Fe4CoPd6Pt7 (space group Pmm2) was studied in DFT (r2SCAN), where its self-consistent anisotropy field in r2SCAN equals 17.0 T, its self-consistent magnetic hardness κ in r2SCAN equals 3.08, its self-consistent bound on the energy product in r2SCAN equals 159 kJ/m³ and its magnetisation μ0M in r2SCAN equals 0.89 T.